DFT results

[AM05] Rh3Sn in P63/mmc: cell volume V = 118.3 Å³, number of formula units Z = 2, volume per atom = 14.78 Å³
[r2SCAN+rVV10] NbWO5(ClO2) in P-1: cell volume V (Z = 2) = 276.6 Å³
[MACE-MPA-0 (machine-learned potential)] NbZrO4 in P-4m2, #115: cell volume V = 67.84 Å³, number of formula units Z = 1, volume per atom = 11.31 Å³
[rev-vdW-DF2] W4Sn2TeS7Se4 in P1, #1: cell volume V = 387.5 Å³, number of atoms in the cell = 18, volume per atom = 21.53 Å³
[r2SCAN+rVV10] Sr2AlH4I3 in P21, #4: cell volume V = 534.6 Å³, number of formula units Z = 2
[PBE] PtCu2Al in Cmmm, #65: cell volume V = 109.6 Å³, number of atoms in the cell = 8
[r²SCAN] Hg2TeS in P4/mmm: cell volume V = 99.89 Å³, number of atoms in the cell = 4
[GAM] CaLu2ZrO6 in R3, #146: cell volume V (hexagonal axes) = 427.4 Å³, number of atoms in the cell = 30, volume per atom = 14.25 Å³
[SevenNet-l3i5 (machine-learned potential)] ScIn3O6 in R3, #146: cell volume V (hexagonal axes) = 388.1 Å³, number of formula units Z = 3, volume per atom = 12.94 Å³
[SevenNet-0 (machine-learned potential)] KCuC2 in P4/mmm, #123: cell volume V (4 atoms) = 92.96 Å³
[r²SCAN] Rh4PdB2 in Ima2: cell volume V (Z = 4) = 340.5 Å³
[PBE] Fe5SiC in Cmcm, #63: cell volume V = 581.3 Å³, number of formula units Z = 8
[r2SCAN+D3(BJ)] HfPtSe2Te2 in P2/m, #10: cell volume V (Z = 1) = 160.4 Å³
[r2SCAN+rVV10] AlTi4Te8 in F-43m, #216: cell volume V = 1428 Å³, number of atoms in the cell = 52
[AM05] CaLa2Te3 in P-3m1: cell volume V = 195.8 Å³, number of formula units Z = 1
[PBEsol] Ge3Se5 in P-3m1: cell volume V = 175.7 Å³, number of atoms in the cell = 8, volume per atom = 21.96 Å³
[r2SCAN+rVV10] Cu2AuTaTe4 in P-3m1: cell volume V = 188.6 Å³, number of atoms in the cell = 8
[r2SCAN+rVV10] C12H10Br3N2Sb in P-1, #2: cell volume V (56 atoms) = 717.4 Å³
[PET-OMAD-S+D3(BJ) (machine-learned potential)] In4AlGa3S3Se5 in Pm, #6: cell volume V (16 atoms) = 387.9 Å³
[MACE-MPA-0 (machine-learned potential)] Ag2PbCdCl6 in R3: cell volume V (hexagonal axes, 30 atoms) = 811.9 Å³
[HSE06] tetragonal PdS: cell volume V (Z = 8) = 275.0 Å³
[PBEsol] rutile SnO2 in P42/mnm: cell volume V = 73.06 Å³, number of atoms in the cell = 6
[r²SCAN] AlB2-type ZrB2 in P6/mmm: cell volume V (Z = 1) = 30.84 Å³
[r²SCAN] PbCuAs2O7 in P21/c, #14: cell volume V (44 atoms) = 612.5 Å³, volume per atom = 13.92 Å³